Crystal & Space group & Theory & Result \\
\hline
LiVCl3 & P6322, no. 182 & HSE06 hybrid DFT & cell volume V (Z = 2) 204.7 Å³ \\
C2N2S & Pbca, no. 61 & HSE06+D3 & cell volume V (Z = 8) 844.8 Å³ \\
LuHSe & P-6m2, no. 187 & r2SCAN meta-GGA & cell volume V 140.8 Å³; number of atoms in the cell 9; volume per atom 15.65 Å³ \\
Ba3PbMn3O10 & Cmc21, no. 36 & r2SCAN meta-GGA & cell volume V 943.8 Å³; number of atoms in the cell 68; volume per atom 13.88 Å³ \\
NiAl2B2 & P4/mbm, no. 127 & optB86b-vdW & cell volume V 97.79 Å³; number of atoms in the cell 10 \\
ordered Cs2.5K0.5As & P-6m2, no. 187 & r2SCAN meta-GGA & cell volume V (8 atoms) 374.8 Å³ \\
ThBi2 & P4/nmm & r2SCAN+SOC & cell volume V 193.2 Å³; number of formula units Z 2 \\
Li2Ba7Sn2P12O40 & P-1 & HSE06 hybrid DFT & cell volume V 940.0 Å³; number of atoms in the cell 63 \\
LaAgO & P4/nmm & SevenNet-l3i5 (machine-learned potential) & cell volume V (Z = 2) 135.3 Å³; volume per atom 22.56 Å³ \\
RbHg(NO2)3 & R3, no. 146 & r2SCAN meta-GGA & cell volume V (hexagonal axes, Z = 3) 489.7 Å³ \\
monoclinic BaBiO3 & C2/m & r2SCAN meta-GGA & cell volume V (20 atoms) 332.9 Å³; volume per atom 16.64 Å³ \\
Mg3ZnSTe3 & R3m, no. 160 & GGA-PBEsol & cell volume V (hexagonal axes) 697.1 Å³; number of formula units Z 3 \\
KTlLi3I5 & Cm, no. 8 & HSE06 hybrid DFT & cell volume V (Z = 2) 704.0 Å³ \\
BaSrBiAsO6 & R3 & DFT-LDA & cell volume V (hexagonal axes) 410.1 Å³; number of atoms in the cell 30 \\
Y2AgSe & Cmcm, no. 63 & r2SCAN meta-GGA & cell volume V 392.5 Å³; number of formula units Z 4; volume per atom 24.53 Å³ \\
WTi2Se6 & P-6m2, no. 187 & r2SCAN+rVV10 & cell volume V 200.8 Å³; number of formula units Z 1 \\